Simulation summary

DFT-PBEsol predicts that HfSi2N4 (space group P21/m) has a cell volume V of 171.1 Å³ and a number of atoms in the cell of 14.

DFT-r2SCAN gives EuCuGa2 (space group Cmcm) a cell volume V (16 atoms) of 314.2 Å³.

r²SCAN+U predicts that AsCrO<sub>6</sub>Sn (space group P4<sub>2</sub>nm) has a conventional cell volume of 186.1 Å³, a number of atoms in the cell of 18 and a volume per atom of 10.34 Å³.

DFT-r2SCAN predicts that Be<sub>3</sub>Ni (space group Pm-3m) has a cell volume of 33.52 Å³ and a number of atoms in the cell of 4.

DFT (LDA) gives TiNbCo6 (space group P4/mmm) a unit cell volume of 87.51 Å³, a number of atoms in the cell of 8 and a volume per atom of 10.94 Å³.

DFT-HSE06 gives FrH<sub>3</sub>K<sub>2</sub> (space group P-3m1) a cell volume V (Z = 1) of 159.1 Å³ and a volume per atom of 26.52 Å³.

PET-OMat-S (machine-learned potential) gives C<sub>4</sub>NbTa<sub>2</sub>Ti (space group Cmmm) a volume of the unit cell of 176.6 Å³ and a number of formula units Z of 2.

r²SCAN+rVV10 gives Ag<sub>2</sub>CdSe<sub>3</sub>SiTe (space group Cm) a unit cell volume (Z = 2) of 424.6 Å³.

DFT-PBEsol predicts that In<sub>2</sub>O<sub>4</sub>Pb (space group Fd-3m) has a unit cell volume of 852.8 Å³, a number of formula units Z of 8 and a volume per atom of 15.23 Å³.

DFT-r2SCAN gives scandium vanadate (space group P2<sub>1</sub>/c) a volume of the conventional unit cell of 129.1 Å³ and a number of formula units Z of 2.

DFT-PBEsol predicts that Fe<sub>2</sub>NiPd<sub>3</sub>Pt<sub>2</sub> (space group Amm2) has a unit cell volume (16 atoms) of 216.2 Å³ and a volume per atom of 13.51 Å³.

DFT-r2SCAN gives tripotassium vanadate (space group I-42m) a cell volume V of 321.6 Å³, a number of formula units Z of 2 and a volume per atom of 20.10 Å³.

GFN1-xTB (tight binding) gives titanium diselenide (space group R3m) (remark: doubtful: it relaxed to a cell whose proportions differ from the given one's by over 8%) a unit cell volume (hexagonal axes) of 172.7 Å³ and a number of atoms in the cell of 9.

r²SCAN+rVV10 gives MnRh3Sb4 (space group Pmc21) a volume of the unit cell of 314.7 Å³, a number of formula units Z of 2 and a volume per atom of 19.67 Å³.

DFT-r2SCAN gives MoNi<sub>2</sub> (space group I4/mmm) a unit cell volume (6 atoms) of 72.64 Å³.

DFT-r2SCAN predicts that MoCu2Al (space group P4/mmm) has a unit cell volume of 53.09 Å³ and a number of atoms in the cell of 4.

DFT-r2SCAN predicts that AgBiSr (space group P6<sub>3</sub>/mmc) has a volume of the unit cell of 181.6 Å³, a number of formula units Z of 2 and a volume per atom of 30.26 Å³.

optB88-vdW predicts that Ag<sub>2</sub>BaBr<sub>8</sub> (space group I422) has a cell volume (22 atoms) of 723.2 Å³.

DFT-r2SCAN gives As<sub>2</sub>Cd<sub>2</sub>GeP<sub>2</sub>Si (space group P1) a conventional cell volume of 185.0 Å³ and a number of formula units Z of 1.

r²SCAN0 gives F<sub>6</sub>Rb<sub>2</sub>Th (space group P-62m) a conventional cell volume of 154.3 Å³, a number of atoms in the cell of 9 and a volume per atom of 17.15 Å³.

DFT-PBEsol gives ZGP (space group Pna2<sub>1</sub>) a conventional cell volume (Z = 4) of 315.1 Å³.

DFT-PBEsol predicts that AsIrTe (space group P2<sub>1</sub>/c) has a unit cell volume (Z = 4) of 243.9 Å³.

DFT-r2SCAN gives chalcopyrite silver aluminum diselenide a unit cell volume of 393.8 Å³ and a number of formula units Z of 4.

DFT-r2SCAN predicts that N<sub>3</sub>Pb<sub>2</sub>S<sub>2</sub>Sc<sub>6</sub> (space group P-3m1) has a conventional cell volume (13 atoms) of 223.1 Å³.